Computed values

[PBEsol] half-Heusler MgNiSb, wavelength: 250, thickness: 10: b* color value (+ yellow, − blue) = -28, chroma C* = 31, solar absorptance of a flat surface = 45 %, visible light transmission (VLT) at 10 nm film thickness = 63 %, photon-energy span of the hyperbolic band = 0.00 eV, polarised reflectance contrast ΔR at 250 nm = 0 points